Computed values

When β-Sn (I41/amd) is calculated with PET-OMAD-S (machine-learned potential), the unit cell volume (4 atoms) is 107.1 Å³.
When Be4Zn4S5Se3 (P3m1) is calculated with DFT-PBEsol, the unit cell volume (16 atoms) is 283.7 Å³.
When NbVCoPt (Pmmm) is calculated with DFT-r2SCAN, the unit cell volume is 56.96 Å³ and the number of atoms in the cell is 4.
When Sr<sub>2</sub>Cu<sub>2</sub>TiSe<sub>5</sub> (C2/m) is calculated with DFT-PBEsol, the unit cell volume is 438.3 Å³ and the number of atoms in the cell is 20.
When ordered CdS<sub>0.5</sub>Se<sub>0.375</sub>Te<sub>0.125</sub> (P3m1) is calculated with DFT-PBE, the unit cell volume (16 atoms) is 458.4 Å³.
When MoSnS<sub>4</sub> (Cmmm) is calculated with DFT-PBEsol, the unit cell volume is 249.5 Å³ and the number of formula units Z is 2.
When BeMg2ZnTe4 (P-42m) is calculated with r2SCAN0, the unit cell volume is 233.0 Å³, the number of formula units Z is 1 and the volume per atom is 29.12 Å³.
When VNbO<sub>4</sub> (Cmmm) is calculated with DFT-PBEsol, the unit cell volume is 129.2 Å³, the number of formula units Z is 2 and the volume per atom is 10.77 Å³.